Computed values

Task: estimate the r²SCAN + spin-orbit coupling result for calcium hafnium sulfide (space group No. 62).
Answer: intrinsic thermopower at 900 K with a scattering rate proportional to the density of states 292 μV K⁻¹

Task: estimate the r2SCAN result for Y3Ga5O12 garnet (remark: without LO-TO splitting).
Answer: ω_max(Γ) 750 cm⁻¹

Task: estimate the r2SCAN result for barium magnesium hydride (Ba2Mg3H10) (space group No. 12).
Answer: hull distance 0.0 meV atom⁻¹, cohesion energy 2.64 eV per atom and density 3.12 g/cm^3

Q: What does r²SCAN shifted to the HSE06 gap give for ordered Sr0.5Ca0.5SnO3 (space group No. 31)?
A: The threshold energy for direct absorption of 1 per micrometer is 4.20 eV, the calculated absorption onset relative to the band gap is 0.37 eV, the threshold energy for direct absorption of 10 per micrometer is 4.68 eV, the 589 nm absorption coefficient due to k-conserving transitions is 0.00 per μm and the theoretical maximum power conversion efficiency of a 0.5 μm thick solar cell from direct absorption is 0.0 %.

Q: What does HSE06 give for a native niobium interstitial in tetragonal yttrium niobate (space group No. 88)?
A: The (5+/3+) transition level above the valence band is 2.83 eV, the (5+/3+) transition level below the conduction band is 2.62 eV, the (3+/2+) triple donor level above the valence band is 3.15 eV, the (3+/2+) triple donor level below the conduction band is 2.30 eV, the (2+/+) double donor level above the valence band is 3.33 eV and the (2+/+) double donor level below the conduction band is 2.13 eV.

Q: What does r2SCAN give for MgV2TeO7 (space group No. 2)?
A: The density is 4.34 g/cm^3, the decomposition energy (negative if stable) is 9 meV atom⁻¹ and the cohesion energy is 5.34 eV per atom.

Q: What does r²SCAN+rVV10 give for C8H8OSe2 (space group No. 2) (pressure: 2 GPa) (remark: doubtful)?
A: The average electron effective mass is 3.78 m_e.

Task: estimate the GLLB-SC result for InGaP2 (space group P3m1) (-1.5% biaxial strain in the (0001) plane).
Answer: reciprocal of the direction-averaged inverse hole effective mass 0.268 m_e

Q: What does HSE06 give for a neutral aluminum-site vacancy (site 3 of 3) in Al6PAs5 (space group No. 115) (48-atom simulation cell) (remark: doubtful: the cell, or its vacuum, may be too small for this result)?
A: The calculated widest gap in the density of states around EF is 1.225 eV.

Task: estimate the r²SCAN + spin-orbit coupling result for holes in KBe2(BO3)F2 (space group R32).
Answer: Seebeck coefficient (1e+18 cm⁻³ doping, 300 K) 728 μV K⁻¹, Seebeck coefficient (1e+19 cm⁻³ doping, 300 K) 529 μV K⁻¹, Seebeck coefficient (1e+20 cm⁻³ doping, 300 K) 332 μV K⁻¹ and Seebeck coefficient (1e+21 cm⁻³ doping, 300 K) 139 μV K⁻¹

Task: estimate the r2SCAN result for rhodium hafnium sulfide (RhHf3S6) (space group No. 148).
Answer: formation energy from the elements -1.54 eV per atom

Q: What does WC give for PbSrSTe (space group No. 160)?
A: The average electron effective mass is 0.20 m_e.

Q: What does r2SCAN give for the Ta-Mn-Rh compound Ta2MnRh (space group No. 123)?
A: The unscreened free-carrier plasma energy ħω_p is 5.01 eV, the lowest bare plasma energy over all polarisations is 4.04 eV, the lowest-energy plasmon is 16.31 eV, the solar absorptivity of the opaque material is 40 %, the daylight transmittance of a 10 nm film is 15 % and the width of the photon-energy range with hyperbolic dispersion is 0.00 eV.

Q: What does PBEsol give for Y2NO (space group No. 166)?
A: The frequency of the lowest Γ-point optical mode (negative values denote imaginary frequencies) is 159.1 cm⁻¹, the phonon resistivity ρph perpendicular to c at room temperature is 12.33 uOhm cm, the phonon-limited resistivity along the c axis at room temperature is 13.62 uOhm cm, the λe-ph is 0.385 and the mean free path of electrons at room temperature is 10.03 nm.

Task: estimate the r²SCAN+rVV10 result for Bi6GeTe10 (space group No. 166).
Answer: bulk modulus 31 GPa

Q: What does r2SCAN give for the Co-Ni compound CoNi7 (space group No. 225)?
A: The atomic volume is 10.6 Å^3/atom.